Computed values

C4H4BrCuO4PS (space group P21/c, #14)
functional: r2SCAN+rVV10
quadrupole coupling size (Br): 558 MHz
highest NQR line (Br): 280 MHz

Tl4As2S5 (space group Cm, #8)
functional: r2SCAN+rVV10
energy of formation: -0.34 eV/atom

Nb2O5 (space group P-1)
functional: r2SCAN+SOC
valence spin splitting: 0.00 meV
valence spin splitting coefficient α: 0.00 eV Å
conduction spin splitting: 0.00 meV
conduction spin splitting coefficient α: 0.00 eV Å

NpFePbO6 (space group P-31c, #163)
functional: r2SCAN+U
energy of formation: -2.12 eV/atom

MgGe2S2Se (space group Immm, #71)
functional: DFT-LDA
hole mass (harmonic mean over directions): 0.127 m_e

tantalum phosphide (001)/niobium phosphide (001), coincidence cell 2
functional: r2SCAN+rVV10
shortest distance across: 2.73 Å

P2/c InTaO4(010) on Pca21 ZrO2(100)
functional: r2SCAN+rVV10 with HSE06 band edges
valence offset (film less substrate): -0.28 eV
conduction offset (film less substrate): -0.42 eV

C4H8Br2CdN8 (space group P21/c, #14)
functional: r2SCAN and r2SCAN+rVV10
electronic permittivity: 3.06
ionic permittivity: 2.68
refractive index: 1.75
birefringence: 0.308
reflectance below the gap: 0.074
electronic polarisability: 26.7 Å³ per formula unit